Simulation summary

Formula & Space group & Case & Theory & Remark & Result \\
\hline
Tl$_2$Ga$_2$Sb$_2$O$_7$ & P$\bar{3}$m1 & - & r2SCAN shifted to the HSE06 gap & - & RI (long-wavelength limit) 1.99; optical dielectric constant 3.94; refractive index at 589 nm 2.05; long-wavelength refractive-index anisotropy 0.027; optical birefringence at 589 nm 0.032; ν$_d$ 20 \\
SmRuGe (samarium ruthenium germanide) & Pnma & - & r2SCAN & - & mean Bader effective charge Q$_B$ of Sm 1.42 e; mean Bader effective charge Q$_B$ of Ru -0.92 e; mean Bader effective charge Q$_B$ of Ge -0.50 e \\
olivine-type Mg$_2$SiS$_4$ & - & - & r2SCAN & - & average self-force constant of Mg 81 N/m; average self-force constant of Si 312 N/m; average self-force constant of S 151 N/m \\
LaInF6 & Fm-3m & - & r2SCAN & - & 5p-projected electron count per In site in the occupied bands 0.5; mean energy of the filled indium 5p states measured from the valence band edge -2.00 eV; 2p-projected electron count per F site in the occupied bands 5.6; mean energy of the filled fluorine 2p states measured from the valence band edge -0.86 eV \\
Nb-Mo-Ir compound NbMo$_5$Ir$_2$ & P$\bar{4}$m2 & - & HSE06 & - & electronic DOS in a window of about ±0.2 eV centered on the Fermi energy 0.806 states/eV per atom \\
ScInS$_2$ (scandium indium sulfide) & P6$_3$/mmc & biaxial ε$_∥$ = -4.5%, (0001) plane & r2SCANh & doubtful & calculated smallest direct gap 2.231 eV \\
SrLa3Ir & Imma & - & r2SCAN & - & unscreened Drude plasma frequency ħω_p 2.12 eV; minimum unscreened ħω_p over polarizations 1.82 eV; position of the lowest plasmon resonance 9.86 eV; LSPR quality factor −ε′/ε″ (λ = 633 nm) 0.13; solar absorptance of an opaque sample 44 %; T$_{vis}$ of a 10 nm film 29 % \\
Tl$_2$HgNpBr$_8$ (thallium mercury neptunium bromide) & P2/m & - & r2SCAN+U & - & EFG tensor eigenvalue V$_{zz}$ for Tl 2.69 ×10²¹ V/m² \\